r²SCAN run on Be₆Os₇U₄ (Im3̄m, No. 229) finished: unit cell volume (34 atoms) = 497.1 Å³, volume per atom = 14.62 Å³
SevenNet-0 (machine-learned potential) run on Sr4PtO6 (R-3c) finished: unit cell volume (hexagonal axes, Z = 6) = 1012 Å³
MS2 run on lawsonite (CaAl₂Si₂O₇(OH)₂·H₂O) (Cmcm, No. 63) finished: unit cell volume (76 atoms) = 674.9 Å³, volume per atom = 8.880 Å³
LDA run on InCsH₄ (F4̄3m, No. 216) finished: unit cell volume = 465.7 Å³, number of formula units Z = 4, volume per atom = 19.40 Å³
GGA-PBE run on PrMgAl (P-62m) finished: unit cell volume = 233.1 Å³, number of formula units Z = 3
r²SCAN run on Bi₂CuNaO₂Se₂ (P4̄m2, No. 115) finished: unit cell volume (Z = 1) = 147.9 Å³
SevenNet-0+D3(BJ) (machine-learned potential) run on CdMgH₄F₈ (F222, No. 22) finished: unit cell volume = 521.1 Å³, number of atoms in the cell = 56
EAM (force field) run on MoAl₂ (P4/mmm, No. 123) finished: unit cell volume = 65.92 Å³, number of formula units Z = 1
r²SCAN+D3(BJ) run on SnW₂S₃Se₃ (Cm, No. 8) finished: unit cell volume = 377.9 Å³, number of formula units Z = 2, volume per atom = 21.00 Å³
GGA-PBEsol run on Lu₄SO₅ (C2, No. 5) finished: unit cell volume (20 atoms) = 298.3 Å³
TM run on YAuSi (Cmc21) finished: unit cell volume = 239.5 Å³, number of atoms in the cell = 12
r²SCAN+rVV10 run on AgMn₅As₂ (P2/c, No. 13) finished: unit cell volume (64 atoms) = 977.3 Å³
r²SCAN run on Au₄Si (I4̄2m, No. 121) finished: unit cell volume = 180.3 Å³, number of atoms in the cell = 10, volume per atom = 18.03 Å³
r²SCAN+rVV10 run on Cd2Zn3S3Te2 (R3m) finished: unit cell volume (hexagonal axes) = 752.3 Å³, number of formula units Z = 3
r²SCAN run on Zn₅Zr₄La (P4/mmm, No. 123) finished: unit cell volume (10 atoms) = 197.0 Å³
r²SCAN run on WNbS₄ (P6̄m2, No. 187) finished: unit cell volume = 118.6 Å³, number of formula units Z = 1
GGA-PBEsol run on Y2S2Se (Immm) finished: unit cell volume (Z = 2) = 266.8 Å³, volume per atom = 26.68 Å³
WC run on CsCl-type ZnY finished: unit cell volume = 43.48 Å³, number of formula units Z = 1, volume per atom = 21.74 Å³
r²SCAN run on Al₂NiRh (Cm, No. 8) finished: unit cell volume = 102.8 Å³, number of formula units Z = 2
MACE-MPA-0 (machine-learned potential) run on AlScSr₂O₆ (Fm3̄m, No. 225) finished: unit cell volume = 511.9 Å³, number of formula units Z = 4
SevenNet-0 (machine-learned potential) run on WY₂ (I4/mmm, No. 139) finished: unit cell volume (6 atoms) = 161.3 Å³
r²SCAN+U+rVV10 run on MnCs₄As₂Cl₁₂ (R3̄m, No. 166) finished: unit cell volume (hexagonal axes, Z = 3) = 1645 Å³, volume per atom = 28.86 Å³
GGA-PBEsol run on In₃MgLa₄ (R3̄m, No. 166) finished: unit cell volume (hexagonal axes) = 711.9 Å³, number of formula units Z = 3
r²SCAN run on Zn₇Ir₂₂Nb₇ (C2/m, No. 12) finished: unit cell volume = 2112 Å³, number of atoms in the cell = 144, volume per atom = 14.67 Å³
SOGGA run on Al₅RhTa (P4/mmm, No. 123) finished: unit cell volume = 111.3 Å³, number of atoms in the cell = 7
PET-OMat-S (machine-learned potential) run on CuCdP (P6₃/mmc, No. 194) finished: unit cell volume = 104.1 Å³, number of formula units Z = 2
r²SCAN run on ZnBe2N2 (R-3m) finished: unit cell volume (hexagonal axes, Z = 3) = 132.9 Å³
GGA-PBEsol run on silver gallium disulfide (AgGaS₂) (R3m, No. 160) finished: unit cell volume (hexagonal axes, 12 atoms) = 222.7 Å³
PET-OMat-S (machine-learned potential) run on CuMnTe₂ (P4/mmm, No. 123) finished: unit cell volume (Z = 1) = 88.45 Å³
r²SCAN run on Ni₂Ca₉Sr₉ (R3m, No. 160) finished: unit cell volume (hexagonal axes) = 2694 Å³, number of formula units Z = 3
r²SCAN run on Pt₂Co₂Hf₃Si₅ (Pmm2, No. 25) finished: unit cell volume (12 atoms) = 197.5 Å³, volume per atom = 16.46 Å³
r²SCAN run on AgZn₇ (P6̄m2, No. 187) finished: unit cell volume = 115.8 Å³, number of formula units Z = 1, volume per atom = 14.48 Å³